First-principles data

Formula	Space group	experimental value	Functional	Remark	ω_max(Γ) [1/cm]
rhombohedral TaLi6KO6	R-3m, #166	-	DFT-r2SCAN	without LO-TO splitting	734
orthorhombic GeO2	Ama2, #40	GeO2 (rutile, P42/mnm): highest zone-centre phonon 870 cm⁻¹ (B2g Raman)	DFT-r2SCAN	without LO-TO splitting	952